Simulation summary

- Pt2CuAu6 [C2/m]: r2SCAN reflectance (450 nm) 55 %, reflectance (550 nm) 60 %, reflectance (633 nm) 63 %, reflectance (650 nm) 64 %
- CoIr [P4/mmm]: r2SCAN reflectance (450 nm) 75 %, reflectance (550 nm) 77 %, reflectance (633 nm) 76 %, reflectance (650 nm) 76 %
- La4GeTe3 [I4/mmm]: r2SCAN+rVV10 reflectance (450 nm) 26 %, reflectance (550 nm) 30 %, reflectance (633 nm) 30 %, reflectance (650 nm) 30 %
- CaAg2Al3 [P6/mmm]: r2SCAN reflectance (450 nm) 57 %, reflectance (550 nm) 58 %, reflectance (633 nm) 64 %, reflectance (650 nm) 65 %
- Ti3Ni3Pd [P6_3/m]: r2SCAN reflectance (450 nm) 59 %, reflectance (550 nm) 56 %, reflectance (633 nm) 55 %, reflectance (650 nm) 55 %
- Mg3Sn4 [R-3m]: r2SCAN reflectance (450 nm) 54 %, reflectance (550 nm) 84 %, reflectance (633 nm) 91 %, reflectance (650 nm) 92 %
- Fe3Pd [P4/mmm]: r2SCAN reflectance (450 nm) 57 %, reflectance (550 nm) 55 %, reflectance (633 nm) 56 %, reflectance (650 nm) 57 %
- BaSrAu2In2 [P-3m1]: r2SCAN reflectance (450 nm) 54 %, reflectance (550 nm) 61 %, reflectance (633 nm) 61 %, reflectance (650 nm) 61 %
- HfTaSe4 [P2/m]: r2SCAN+rVV10 reflectance (450 nm) 26 %, reflectance (550 nm) 38 %, reflectance (633 nm) 44 %, reflectance (650 nm) 44 %
- CaMg2Al2 [I4/mmm]: r2SCAN reflectance (450 nm) 57 %, reflectance (550 nm) 55 %, reflectance (633 nm) 66 %, reflectance (650 nm) 68 %
- Mg2CuAg [Fm-3m]: r2SCAN reflectance (450 nm) 82 %, reflectance (550 nm) 81 %, reflectance (633 nm) 68 %, reflectance (650 nm) 66 %
- AgNbS3 [Cmcm]: r2SCAN reflectance (450 nm) 41 %, reflectance (550 nm) 39 %, reflectance (633 nm) 38 %, reflectance (650 nm) 38 %